First-principles data

| Compound | Space group | System | Method | Result |
|---|---|---|---|---|
| Ti3AlB | Pm-3m | - | DFT (PBE) | electronic density of states near the Fermi level (within about 0.2 eV) 0.612 states/eV per atom |
| HfTaCN | P3m1 | on the lattice of HfZrCN | WC | electronic density of states near the Fermi level (within about 0.2 eV) 0.201 states/eV per atom; avg. Fermi velocity vF 4.635 10⁵ m/s |